DFT results

compound, symmetry, functional, result
Hg1 S1 Se1 Zn1, "P63mc, #186", hybrid DFT (HSE06), conventional cell volume 196.3 Å³; number of atoms in the cell 8; volume per atom 24.54 Å³
Cu1 Ge2 P3, "Cc, #9", hybrid DFT (HSE06), cell volume 461.8 Å³; number of atoms in the cell 24
Bi1 Ga1 O6 Se1, "P312, #149", DFT (PBEsol), cell volume 108.6 Å³; number of atoms in the cell 9; volume per atom 12.07 Å³
Pt1 Ta2 Ti3, "R-3m, #166", DFT (r2SCAN), cell volume V (hexagonal axes) 302.8 Å³; number of formula units Z 3